Simulation summary

r²SCAN run on Ti6IrZn (Amm2) finished: states at the Fermi level = 0.78 per eV per atom